* Bi1 Cl1 O2 Sr1 (Cmmm): r2SCAN+rVV10 net magnetic moment 0.00 μB per atom
* F3 O3 Pb2 V1 (Cm): r2SCAN meta-GGA net magnetic moment 0.00 μB per atom
* CsCl-type LaAg: r2SCAN meta-GGA net magnetic moment 0.00 μB per atom
* ZnP2 (zinc diphosphide) (Pna21): r2SCANh net magnetic moment 0.00 μB per atom
* Ac-Mg-Tl compound Ac2MgTl (Fm-3m): DFT (PBE) net magnetic moment 0.00 μB per atom
* nickel manganese telluride NiMnTe2 (P-3m1): r2SCAN meta-GGA net magnetic moment 0.75 μB per atom
* Mg-Pd-Al compound MgPd4Al3 (Im-3m): r2SCAN meta-GGA net magnetic moment 0.00 μB per atom
* Li-La-Bi compound LiLaBi2 (P4/nmm): r2SCAN+rVV10 net magnetic moment 0.00 μB per atom